Calculated properties

- cubic Ba2YWO6 in Fm-3m, no. 225: DFT-r2SCAN volume 14.8 Å³/atom
- rhombohedral strontium nitride hydride in R-3m, no. 166, +1.2% uniaxial strain along [11-20]: SevenNet-0+D3(BJ) (machine-learned potential) volume 19.2 Å³/atom